First-principles data

AgBO2 in C2/m; N12; unit cell volume (Z = 4) 198.1 Å³; volume per atom 12.38 Å³
NaB2F7 in P21/m; DFT-PBE; conventional cell volume 327.6 Å³; number of formula units Z 2
AlInBN₃ in P3m1; PET-OMAD-S (machine-learned potential); cell volume V (Z = 1) 62.87 Å³
AlNiAgTi in F-43m; r2SCAN+rVV10; cell volume V 229.2 Å³; number of atoms in the cell 16; volume per atom 14.33 Å³
SrGa2Ge4 in Cmc21; DFT-r2SCAN; conventional cell volume (28 atoms) 624.4 Å³
Al₂ScBO₆ in Pnma; DFT-r2SCAN; unit cell volume (Z = 4) 363.6 Å³
Zr₂CN in P4/mmm; MACE-MPA-0 (machine-learned potential); cell volume (4 atoms) 50.31 Å³
Ge₅C₃ in Cm; DFT-r2SCAN; volume of the unit cell 231.1 Å³; number of atoms in the cell 16
OsSc₂Zn₃ in P4/mmm; DFT-r2SCAN; unit cell volume (6 atoms) 99.12 Å³
LaNiSb in F-43m; DFT-r2SCAN; unit cell volume 287.9 Å³; number of formula units Z 4
AlNi₁₆Co₆Lu₆ in Fm-3m; DFT-PBEsol; cell volume 1525 Å³; number of formula units Z 4; volume per atom 13.15 Å³
NiMoTi₂ in P4/mmm; EAM (force field); unit cell volume (4 atoms) 62.00 Å³; volume per atom 15.50 Å³
Sc3MoN5 in R-3m; DFT-r2SCAN; cell volume (hexagonal axes) 2590 Å³; number of formula units Z 24
ordered Ge₀.₇₅Si₀.₂₅ in P-6m2; DFT-r2SCAN; unit-cell volume (8 atoms) 176.4 Å³; volume per atom 22.05 Å³
Zn₂CaAs₂ in P-3m1; DFT-HSE06; unit cell volume (Z = 1) 105.8 Å³
Ca₄SiI₃Br in P-43m; DFT (LDA); unit cell volume (Z = 1) 339.7 Å³
AlTiBi₂O₆ in I4/m; DFT (LDA); unit-cell volume 222.0 Å³; number of formula units Z 2
Bi₂CdSrRb₂ in P-4m2; r2SCAN+D4+SOC; unit cell volume (6 atoms) 243.5 Å³; volume per atom 40.58 Å³
Li₄Ni₃SnP₄O₁₆ in Pm; r2SCAN+U+rVV10; cell volume V (Z = 1) 296.0 Å³
ordered Sr₀.₅Ca₀.₅Ti₂O₄ in Amm2; DFT-HSE06; cell volume V 309.0 Å³; number of atoms in the cell 28
Zn₂HgCd₃Te₅Se in Cm; DFT-PBEsol; cell volume V 743.6 Å³; number of atoms in the cell 24; volume per atom 30.99 Å³
Ta₄HfB₄C in Immm; DFT-PBE; unit cell volume 234.0 Å³; number of atoms in the cell 20
MgReO3 in R-3; DFT-r2SCAN; volume of the unit cell (hexagonal axes) 311.4 Å³; number of atoms in the cell 30
CoCr3(PO4)4 in Pm; r2SCAN+U; cell volume 259.0 Å³; number of formula units Z 1; volume per atom 10.79 Å³